compound & space group & experiment & functional & remark & ΔHf [eV per atom] \\
\hline
NaBi2US6 & No. 146 & - & r2SCAN+rVV10 & - & -0.97 \\
Na3Pd4H9 & No. 166 & - & r²SCAN & - & -0.25 \\
SrCdGeS4 & No. 40 & - & r2SCAN+rVV10 & - & -1.18 \\
Ba4TiRu3O12 & No. 166 & - & r²SCAN & - & -2.40 \\
BaSrMg2SeS3 & No. 25 & - & GGA-PBEsol & - & -1.74 \\
Sr3Cu2Sn7 & No. 65 & - & r²SCAN & - & -0.42 \\
B19 TiAu & Pmma & - & MS2 & doubtful: it includes the strain energy of another functional's geometry & -0.48 \\
SrTiF6 & No. 166 & - & GGA-PBEsol & - & -3.62 \\
VNb2Si2C5 & No. 156 & - & RPA@r2SCAN & - & 0.12 \\
LiAgIn2Te4 & I-4 & - & HSE06+D3 & - & -0.51 \\
KBH4 & P42/nmc & KBH4 (Fm-3m): formation enthalpy = -54.7 kcal/mol, or -0.3953 eV/atom (298 K, solution calorimetry) & PET-OMATPES (a learned potential that was trained on r2SCAN), at its own relaxed structure and not DFT's & - & -0.47 \\
Y3GaOS & No. 11 & - & r²SCAN & - & -2.03 \\
Ni2AgS4 & P2/m & - & GGA-PBEsol & - & -0.29 \\
Br2F5 & No. 2 & - & r2SCAN+rVV10 & - & -0.87 \\
CdHg4Se3Te2 & No. 8 & - & SevenNet-l3i5 (machine-learned potential) & - & -0.25 \\
CrMnRh6 & P-6m2 & - & r²SCAN & - & -0.17 \\